{"compound": "Fe2Pt8Zn", "space_group": "C2/m", "method": "r2SCAN", "field gradient Vzz (Fe) [×10²¹ V/m²]": -1.00, "field gradient's asymmetry (Fe)": 0.56, "field gradient Vzz (Zn) [×10²¹ V/m²]": -1.94, "field gradient's asymmetry (Zn)": 0.03, "quadrupole coupling size (Zn) [MHz]": 5.72, "highest NQR line (Zn) [MHz]": 1.72}
{"compound": "Ga2WN4", "space_group": "R-3", "method": "r2SCAN", "net moment [μB/atom]": 0.00}
{"compound": "Ba4MgU3O12", "space_group": "C2/m", "method": "r2SCAN+U shifted to the HSE06 gap", "calculated onset above band gap [eV]": 0.04, "onset of direct absorption at 10 per μm [eV]": 5.40, "direct absorption at 589 nm [per μm]": 1.5, "efficiency of an ideal solar cell 0.5 μm thick by direct absorption [%]": 23.1}
{"compound": "ScCrF6", "space_group": "Fm-3m", "method": "r2SCAN+U", "distance to the next valence band of its spin [eV]": 0.05}
{"compound": "Ba6Mo3O14", "space_group": "P3", "method": "r2SCAN+U", "remark": "has imaginary modes; without LO-TO splitting", "top optical phonon [cm-1]": 904}
{"compound": "TaW7", "space_group": "C2/m", "system": "ε_[100] = +1.6%, uniaxial", "method": "HSE06", "density of states within about 0.2 eV of the Fermi level [states/eV per atom]": 0.274, "energy relative to the unstrained cell [meV/atom]": 3.806, "uniaxial stress, positive in tension [GPa]": 4.421}
{"compound": "PbZn2O3", "space_group": "Immm", "method": "SevenNet-0 (machine-learned potential)", "shear modulus (Hill average) [GPa]": 36.08, "Young's modulus (Hill average) [GPa]": 98.67, "Poisson's ratio (Hill average)": 0.368, "longitudinal speed of sound in a polycrystal [km/s]": 4.615, "transverse speed of sound in a polycrystal [km/s]": 2.112, "elastic Debye temperature [K]": 299.8}
{"compound": "Ge2SiS6", "space_group": "Ibam", "method": "r2SCAN + SOC", "undoped Seebeck coefficient (a, 900 K) [μV/K]": -537, "undoped Seebeck coefficient (c, 900 K) [μV/K]": -443}
{"compound": "KNOF2", "space_group": "Pnma", "system": "(100) surface, terminated by 2 F, with K beneath", "method": "r2SCAN", "outer atoms move out from slab middle (F) [Å]": -0.19}
{"compound": "YMoN3", "space_group": "C2/c", "method": "DD-r2SCANH with spin-orbit coupling", "excess of the least direct gap over the band gap by DD-r2SCANH [eV]": 0.22}
{"compound": "LiHfIrSn", "space_group": "F-43m", "method": "PBEsol", "volume [Å³/atom]": 16.3}
{"compound": "CdSbP", "space_group": "C2", "method": "r2SCAN-L", "calculated smallest direct gap [eV]": 0.944}
{"compound": "2H-NbS2", "space_group": "P63/mmc", "system": "(0001) surface", "method": "r2SCAN+rVV10", "surface energy [J/m2]": 0.19}
{"compound": "SrTiSiO5", "space_group": "C2/c", "system": "Si antisite on the Ti site, at the chemical potential limit most favorable to the defect", "method": "r2SCAN with HSE06 band edges", "remark": "further charges may be stable", "formation energy with Fermi level at valence band top (charge 0) [eV]": 0.95}
{"compound": "AgAlSiS4", "space_group": "I-4", "system": "p-type conduction", "method": "HSE06 + SOC", "highest power factor over relaxation time (300 K) [×10¹⁰ W/(m K² s)]": 26, "highest power factor over relaxation time (600 K) [×10¹⁰ W/(m K² s)]": 40, "highest power factor over relaxation time (900 K) [×10¹⁰ W/(m K² s)]": 42}
{"compound": "Sr2NiPtIn4", "space_group": "Amm2", "method": "r2SCAN", "interband ε2 (0.5 eV)": 58, "interband ε2 (0.75 eV)": 37, "interband ε2 (1 eV)": 27, "interband ε2 (1.25 eV)": 26, "interband ε2 (1.5 eV)": 18, "interband ε2 (2 eV)": 15}
{"compound": "YNiRhGe2", "space_group": "I-4m2", "method": "r2SCAN", "plasma frequency [eV]": 3.84, "rms Fermi velocity [×10⁵ m/s]": 4.71, "resistivity times mean free path [×10⁻¹⁶ Ω m²]": 17.7, "lowest plasma frequency [eV]": 3.26, "highest plasma frequency [eV]": 4.80, "resistivity times mean free path along best axis [×10⁻¹⁶ Ω m²]": 13.2}
{"compound": "Sr2PdIn3", "space_group": "Cm", "method": "r2SCAN", "volume [Å³/atom]": 27.7}
{"compound": "Y2MgPt4Zn3", "space_group": "P-4m2", "method": "r2SCAN", "mean Bader basin volume (Y) [Å³]": 15.6, "mean Bader basin volume (Mg) [Å³]": 5.8, "mean Bader basin volume (Pt) [Å³]": 26.0, "mean Bader basin volume (Zn) [Å³]": 14.2}
{"compound": "Sc3Rh2PdSn3", "space_group": "P-62m", "method": "r2SCAN", "bulk modulus [GPa]": 123}
{"compound": "Sc6RhAl5", "space_group": "Cmmm", "method": "r2SCAN", "elastic constant (C11) [GPa]": 182, "elastic constant (C12) [GPa]": 6.9, "elastic constant (C13) [GPa]": 81.0, "elastic constant (C22) [GPa]": 186, "elastic constant (C23) [GPa]": 74.9, "elastic constant (C33) [GPa]": 116}
{"compound": "CuInCr4S8", "space_group": "R3m", "method": "r2SCAN", "site moments (Cu) [μB]": -0.14, "site moments (In) [μB]": 0.04}
{"compound": "Li6CoAs8O24", "space_group": "C2", "method": "r2SCAN+U", "net moment [μB/atom]": 0.00}
{"compound": "K2Mg(CO3)2·4H2O", "space_group": "P21/c", "method": "r2SCAN+rVV10", "elastic constant (C11) [GPa]": 36.9, "elastic constant (C12) [GPa]": 28.4, "elastic constant (C13) [GPa]": 27.8, "elastic constant (C22) [GPa]": 58.4, "elastic constant (C23) [GPa]": 33.0, "elastic constant (C33) [GPa]": 55.6}
{"compound": "Cr8Rh", "space_group": "I4/mmm", "method": "r2SCAN", "electrons per atom (filled shells, Cr 3d)": 5.0, "band centre from the Fermi level (filled shells, Cr 3d) [eV]": -2.44, "electrons per atom (filled shells, Rh 4d)": 8.3, "band centre from the Fermi level (filled shells, Rh 4d) [eV]": -3.15}
{"compound": "Ba3Si2As4", "space_group": "C2/c", "system": "at 300 K", "method": "r2SCAN+rVV10", "lattice thermal conductivity [W/(m K)]": 1.4, "isotopically pure lattice thermal conductivity [W/(m K)]": 1.4, "lattice thermal conductivity in 100 nm grains [W/(m K)]": 1.0, "lattice thermal diffusivity [mm²/s]": 1.1, "isochoric heat capacity [MJ/(m³ K)]": 1.28, "heat capacity weighted anharmonic linewidth percent of frequency": 1.7}
{"compound": "Na3VTe4", "space_group": "P-43m", "method": "r2SCAN", "volume [Å³/atom]": 53.6}
{"compound": "FeCoAlGe", "space_group": "P4mm", "method": "r2SCAN", "volume [Å³/atom]": 11.5}
{"compound": "Ga4P2AsSb", "space_group": "I-4", "method": "GFN1-xTB (tight binding)", "elastic Debye temperature [K]": 298.4}
{"compound": "Pd6Te", "space_group": "R-3m", "system": "(10-11) surface, Te-terminated, with Pd beneath", "method": "r2SCAN", "work function [eV]": 4.70}
{"compound": "Ta2V4O9", "space_group": "P3c1", "method": "r2SCAN+U", "volume [Å³/atom]": 11.1}
{"compound": "Sc2W2C3", "space_group": "C2/m", "system": "(001) surface, 10.3 Å thick film", "method": "r2SCAN", "mean distance to the nearest neighbour [Å]": 2.085, "distance between the film's outermost nuclei [Å]": 8.464, "shortest distance between two atoms [Å]": 1.919}